DFT results

formula & space group & theory & result \\
\hline
MgAl & Fd-3m, #227 & EAM (force field) & unit-cell volume 616.4 Å³; number of formula units Z 16 \\
Ta3MoIr8Co4 & Cm & DFT-r2SCAN & unit-cell volume 442.1 Å³; number of formula units Z 2; volume per atom 13.82 Å³ \\